{"formula": "Ga3PAsSb", "sg": "Cm, #8", "xc": "DFT (r2SCAN)", "lowest optical phonon at the zone centre (negative if imaginary) [cm⁻¹]": 67.32, "mean linear thermal expansion coefficient at 300 K [10⁻⁶/K]": 5.907, "mean Grüneisen parameter at 300 K": 0.762, "heat capacity at constant pressure at 300 K [J/(mol K)]": 138.36, "entropy at 298.15 K [J/(mol K)]": 193.02}
{"formula": "HfSn2GeO8", "sg": "Cmmm, #65", "xc": "DFT (r2SCAN)", "lowest optical phonon at the zone centre (negative if imaginary) [cm⁻¹]": 99.58, "mean linear thermal expansion coefficient at 300 K [10⁻⁶/K]": 3.269, "mean Grüneisen parameter at 300 K": 0.807, "heat capacity at constant pressure at 300 K [J/(mol K)]": 220.9, "entropy at 298.15 K [J/(mol K)]": 206.5}